## monoclinic silver plumbite(1 1 -1) slab (space group No. 15), terminated by half a plane of Ag, with PbO beneath
DFT-r2SCAN results
direction-averaged surface stress (tensile positive): 0.1 N/m

## trigonal CrAg2O2(10-10) slab (space group No. 164), AgO-terminated, with Cr beneath
DFT-r2SCAN results
direction-averaged surface stress (tensile positive): 0.7 N/m

## tetragonal IrLaSiN(1 0 0) slab (space group No. 129), IrLaSiN-terminated, with IrLaSiN beneath
DFT-r2SCAN results
direction-averaged surface stress (tensile positive): 0.5 N/m

## Ruddlesden-Popper Zr3Ba4S10(0 0 1) slab (space group No. 139), S-terminated, with Ba beneath
r²SCAN+rVV10 results
direction-averaged surface stress (tensile positive): 0.4 N/m

## tetragonal arsenic(V) oxide(1 0 1) slab, As-terminated, with O and O beneath
DFT-r2SCAN results
direction-averaged surface stress (tensile positive): 0.3 N/m

## Hf3NbC4 (space group R-3m), (01-18) surface, ending in Hf3NbC4 over Hf3NbC4
DFT-r2SCAN results
direction-averaged surface stress (tensile positive): 3.1 N/m

## Heusler AlZrCo2(1 1 0) slab, AlZrCo2-terminated, with AlZrCo2 beneath
DFT-r2SCAN results
direction-averaged surface stress (tensile positive): 2.4 N/m

## La5P4Se (space group Immm), (010) surface, ending in La5P4Se over La5P4Se
r²SCAN+rVV10 results
direction-averaged surface stress (tensile positive): 1.1 N/m

## tetragonal In5AgLa(0 0 1) slab (space group No. 123), terminated by half a plane of Ag, with 2 In beneath
DFT-r2SCAN results
direction-averaged surface stress (tensile positive): 1.0 N/m

## tetragonal Ru2NdP2(1 0 3) slab (space group No. 139), Ru-terminated, with P beneath
DFT-r2SCAN results
direction-averaged surface stress (tensile positive): 1.6 N/m

## orthorhombic Sc3P(0 0 1) slab (space group No. 62), terminated by 3 Sc, with P beneath
DFT-r2SCAN results
direction-averaged surface stress (tensile positive): 0.8 N/m

## tetragonal Ba3GeO5(0 0 1) slab (space group No. 130), terminated by half a plane of Ba, with O beneath
DFT-r2SCAN results
direction-averaged surface stress (tensile positive): 0.1 N/m

## Sc4Sb3Se (space group Cmmm), (110) surface, ending in half a plane of SbSe over 2 Sc
DFT-r2SCAN results
direction-averaged surface stress (tensile positive): -0.5 N/m

## orthorhombic PdBa(1 1 0) slab (space group No. 63), Ba-terminated, with Pd beneath
DFT-r2SCAN results
direction-averaged surface stress (tensile positive): 0.9 N/m

## CsCl-type GaNi(1 0 0) slab, terminated by half a plane of Ni, with Ga beneath
DFT-r2SCAN results
direction-averaged surface stress (tensile positive): 1.2 N/m

## trigonal ordered Ba0.5Ca0.5AgSb(10-10) slab (space group No. 164), terminated by half a plane of BaCa, with AgSb beneath
r²SCAN+rVV10 results
direction-averaged surface stress (tensile positive): 0.0 N/m

## WCoP2 (space group P63/mmc), (0001) surface, ending in half a plane of Co over P
DFT-r2SCAN results
direction-averaged surface stress (tensile positive): 3.2 N/m

## trigonal BiSiTe3(11-26) slab (space group No. 162), terminated by 1.5 Te (out of BiSiTe3), with Si0.5Te1.5 (out of BiSiTe3), BiSi0.5Te1.5 (out of BiSiTe3), BiSiTe1.5 (out of BiSiTe3) and BiSiTe3 beneath
r²SCAN+rVV10 results
direction-averaged surface stress (tensile positive): 0.1 N/m

## PdSiS3 (space group C2/m), (20-1) surface, ending in S over Pd
r²SCAN+rVV10 results
direction-averaged surface stress (tensile positive): 0.0 N/m

## monoclinic zirconium tritelluride(1 0 1) slab (space group No. 11), Te-terminated, with Zr, Te, Te and Te beneath
r²SCAN+rVV10 results
direction-averaged surface stress (tensile positive): -0.1 N/m

## tetragonal Tb2Ba3O5Cl2(0 0 1) slab (space group No. 139), Cl-terminated, with Ba beneath
DFT-r2SCAN results
remark: 4f levels left out
direction-averaged surface stress (tensile positive): 0.5 N/m

## monoclinic ordered Y3SiTe0.5Se1.5(0 0 1) slab (space group No. 12), terminated by half a plane of Te, with Y beneath
r²SCAN+rVV10 results
direction-averaged surface stress (tensile positive): 0.8 N/m

## triclinic IrAgSr2O6(0 1 0) slab (space group No. 2), O-terminated, with O and O beneath
DFT-r2SCAN results
direction-averaged surface stress (tensile positive): 0.0 N/m

## orthorhombic AlZr3N(0 1 0) slab (space group No. 63), terminated by half a plane of Al, with 2 Zr beneath
DFT-r2SCAN results
direction-averaged surface stress (tensile positive): 2.6 N/m